Computed values

At the DFT (r2SCAN) level, CaPtIrO6 in P-31c (at 300 K) shows a median mean free path (MFP) of heat-conducting phonons of 35 nm, a v_median of heat-carrying phonons of 2.4 km s⁻¹ and a median lifetime of the phonons responsible for heat conduction of 15 ps.